1. cubic VW (No. 221): SOGGA11 unit cell volume (2 atoms) 29.95 Å³